Computed values

According to DFT (r2SCAN), Ca3Pd2Ge4 (space group C2/m) has a spectral reflectance R(λ) at 450 nm of 48 %, a spectral reflectance R(λ) at 550 nm of 44 %, a spectral reflectance R(λ) at 633 nm of 48 % and a spectral reflectance R(λ) at 650 nm of 48 %.